Simulation summary

Calculations on ZrTiV2Mo4N8 in C2/m with r2SCAN+SOC (remark: doubtful: it includes the strain energy of another functional's geometry) yield an energy of mixing from ZrVMo2N4 and TiVMo2N4 in the P2/m structure of 6.258 meV/atom.